Calculated properties

DFT-LDA predicts that BiSnAu (P3m1) has a volume of the conventional unit cell (3 atoms) of 76.34 Å³ and a volume per atom of 25.45 Å³.
optB88-vdW gives Sn2SeTe (Pmc21) a unit cell volume of 255.2 Å³ and a number of formula units Z of 2.
DFT (PBEsol) predicts that MgCdHgS3 (C2221) has a unit cell volume of 581.2 Å³, a number of formula units Z of 4 and a volume per atom of 24.22 Å³.
PET-MAD-S 1.6 (machine-learned potential) gives Cd₂Pb₂S₃Te (Cm) a conventional cell volume of 417.8 Å³ and a number of formula units Z of 2.
PET-MAD-S 1.6 (machine-learned potential) predicts that Zn₂MgTe₃ (Cm) has a unit-cell volume (24 atoms) of 724.4 Å³ and a volume per atom of 30.18 Å³.
DFT (r2SCAN) predicts that spinel SnGe₂N₄ has a unit cell volume (Z = 8) of 617.8 Å³.
DFT (r2SCAN) gives CuSr₂O₂Br (R3̄m) a volume of the conventional unit cell (hexagonal axes, Z = 3) of 400.9 Å³ and a volume per atom of 22.27 Å³.
rev-vdW-DF2 gives CuMgO₂ (P4mm) a unit cell volume of 157.2 Å³ and a number of formula units Z of 3.
vdW-DF-cx predicts that Bi₃Hf₂Cu (P4̄m2) has a unit cell volume of 140.1 Å³ and a number of atoms in the cell of 6.
r²SCAN+rVV10 gives Y₂Si₃O₃N₄ (P4̄2₁m) a unit cell volume (24 atoms) of 280.6 Å³.
r²SCAN+rVV10 gives Ga₇AsN₈ (Cmc2₁) a volume of the unit cell (64 atoms) of 764.2 Å³.
DFT-LDA gives V₃WS₈ (P6̄m2) (remark: doubtful) a unit cell volume (12 atoms) of 193.9 Å³.
vdW-DF3-opt1 predicts that PdWSi (Pnma) has a volume of the conventional unit cell (Z = 4) of 171.3 Å³.
AM05 predicts that PdAu (Pm-3m) has a cell volume V (Z = 1) of 31.44 Å³.
DFT (r2SCAN) gives GaInBa (P6₃/mmc) a unit cell volume of 195.9 Å³ and a number of formula units Z of 2.
MACE-MPA-0+D3(BJ) (machine-learned potential) gives Zn₂Mg₃CdO₆ (Cm) a cell volume (Z = 2) of 303.2 Å³.
DFT (r2SCAN) predicts that SnTiPb₂O₆ (Pmm2) has a unit cell volume of 132.4 Å³, a number of atoms in the cell of 10 and a volume per atom of 13.24 Å³.
r²SCAN+rVV10 predicts that TaTiO₄I (Pmm2) has a unit cell volume of 113.4 Å³ and a number of formula units Z of 1.
r²SCAN+rVV10 predicts that La₆GeSi₂Br₃ (C2/m) has a cell volume (24 atoms) of 726.0 Å³.
DFT (PBEsol) predicts that Al₇Cd₂Y₃ (R3̄m) has a conventional cell volume (hexagonal axes, Z = 3) of 712.5 Å³ and a volume per atom of 19.79 Å³.
HISS gives TiV4Mo (Cmmm) a unit-cell volume (12 atoms) of 167.2 Å³ and a volume per atom of 13.94 Å³.
DFT (r2SCAN) gives Ge₅S₇ (C2/m) a volume of the conventional unit cell of 507.4 Å³ and a number of formula units Z of 2.
DFT (r2SCAN) predicts that Ca₃N₂ (C2/m) has a unit cell volume (30 atoms) of 513.6 Å³.
DFT (r2SCAN) gives MoZrN₂ (Pnma) a volume of the unit cell of 176.3 Å³ and a number of formula units Z of 4.